crystal; space group; system; functional; remark; result
La₂MgCoSn; P4/mmm; -; DFT-r2SCAN; -; "modulus of rigidity 31.3 GPa; Young's modulus E 79.2 GPa; Poisson's ratio σ 0.26; volumetric mass density 5.97 g/cc; bulk modulus (K) 55.6 GPa; universal anisotropy factor AU 0.52"
YInS₃; Pnma; -; the study of doping limits (r2SCAN, against HSE06's band edges); -; "lowest Fermi level attainable by p-type doping, referenced to the VBM 0.13 eV; CBM energy minus n-type Fermi-level pinning energy 0.27 eV"
Ca₂IrSi₂; P4/mbm; -; DFT-r2SCAN; -; "electric field gradient (EFG) Vzz at calcium nuclei -2.48 ×10²¹ V/m²; EFG asymmetry parameter η at the Ca site 0.36; unsigned quadrupole coupling constant (QCC) of Ca 2.44 MHz; highest nuclear quadrupole resonance frequency of calcium 0.517 MHz"
Ba₂SiTe₄; P2₁/m; -; r2SCAN+rVV10; -; "stiffness coefficient c11 42.0 GPa; stiffness coefficient c12 13.6 GPa; stiffness coefficient c13 21.8 GPa; stiffness coefficient c22 51.2 GPa; stiffness coefficient c23 15.2 GPa; stiffness coefficient c33 48.8 GPa"
LaPdHg; P6̄2m; -; DFT-r2SCAN; -; calculated band gap Eg 0.00 eV
Pd3In; Pm-3m; +1.5% biaxial strain in the (111) plane; DFT (LDA); without LO-TO splitting; highest optical phonon frequency at Γ 208 1/cm
amorphous Ge32As12Se28Te28; -; -; r2SCAN+rVV10; a learned potential made the glass; specific mass 4.87 g/cc
Ca₂PtSi₂; C2/m; -; DFT-r2SCAN; metallic, and in good metals electrons carry most of the heat; "B/G 1.70; longitudinal sound velocity vL 5.01 km s⁻¹; shear wave velocity 2.88 km s⁻¹; mean sound speed 3.19 km s⁻¹; Debye temperature θD 346 K; minimum lattice thermal conductivity κ_min 0.79 W/m-K"